First-principles data

KSbO3-type La3Ir3O11 by r2SCAN meta-GGA → one-dimensional rms displacement of La atoms at 298 K 0.077 Å, one-dimensional rms displacement of Ir atoms at 298 K 0.055 Å, one-dimensional rms displacement of O atoms at 298 K 0.080 Å
FeSn2(CN)6 [P-3] by r2SCAN+rVV10 → one-dimensional rms displacement of Fe atoms at 298 K 0.097 Å, one-dimensional rms displacement of Sn atoms at 298 K 0.114 Å, one-dimensional rms displacement of C atoms at 298 K 0.113 Å, one-dimensional rms displacement of N atoms at 298 K 0.144 Å
Fe2SeS3 [Pm] by r2SCAN meta-GGA → one-dimensional rms displacement of Fe atoms at 298 K 0.052 Å, one-dimensional rms displacement of Se atoms at 298 K 0.054 Å, one-dimensional rms displacement of S atoms at 298 K 0.058 Å
TlScS2 [P63/mmc] by r2SCAN meta-GGA → one-dimensional rms displacement of Tl atoms at 298 K 0.163 Å, one-dimensional rms displacement of Sc atoms at 298 K 0.091 Å, one-dimensional rms displacement of S atoms at 298 K 0.092 Å
NaDySe2 [R-3m] by r2SCAN+rVV10 → one-dimensional rms displacement of Na atoms at 298 K 0.134 Å, one-dimensional rms displacement of Dy atoms at 298 K 0.091 Å, one-dimensional rms displacement of Se atoms at 298 K 0.092 Å
CaGeSiO5 [C2/c] by r2SCAN meta-GGA → one-dimensional rms displacement of Ca atoms at 298 K 0.086 Å, one-dimensional rms displacement of Ge atoms at 298 K 0.056 Å, one-dimensional rms displacement of Si atoms at 298 K 0.056 Å, one-dimensional rms displacement of O atoms at 298 K 0.073 Å
Ca2Sc2Si2O [I4/mmm] by r2SCAN meta-GGA → one-dimensional rms displacement of Ca atoms at 298 K 0.093 Å, one-dimensional rms displacement of Sc atoms at 298 K 0.080 Å, one-dimensional rms displacement of Si atoms at 298 K 0.080 Å, one-dimensional rms displacement of O atoms at 298 K 0.082 Å
Sr2CoInO5 [Cmc21] by r2SCAN+U → one-dimensional rms displacement of Sr atoms at 298 K 0.085 Å, one-dimensional rms displacement of Co atoms at 298 K 0.093 Å, one-dimensional rms displacement of In atoms at 298 K 0.074 Å, one-dimensional rms displacement of O atoms at 298 K 0.088 Å
CuHg2AlSe4 [I-4] by r2SCAN+rVV10 → one-dimensional rms displacement of Cu atoms at 298 K 0.143 Å, one-dimensional rms displacement of Hg atoms at 298 K 0.171 Å, one-dimensional rms displacement of Al atoms at 298 K 0.107 Å, one-dimensional rms displacement of Se atoms at 298 K 0.119 Å